Simulation summary

formula  space group  theory  compression modulus [GPa]  measured
MgCd3HgS5  R3m  PET-OMat-S+D3(BJ) (machine-learned potential)  57  -
strontianite (SrCO3)  Pnma  MS2  64  bulk modulus = 58 GPa (strontianite, isothermal, pressure derivative assumed 4, DAC compression)
La3Cu4Al2 intermetallic  C2/m, monoclinic  r²SCAN  69  -
Ru2Be2Al intermetallic  P4/mbm, tetragonal  r²SCAN  217  -
stillwellite-type BNdO5Si  P31, trigonal  r2SCAN+rVV10  167  -
ScAl3N4 (scandium aluminum nitride)  P3m1, trigonal  r²SCAN  193  -
TmAl intermetallic  Pbcm, orthorhombic  r²SCAN  72  -
SrLa2TiO6 (strontium lanthanum titanium oxide)  R-3, rhombohedral  SevenNet-l3i5 (machine-learned potential)  86  -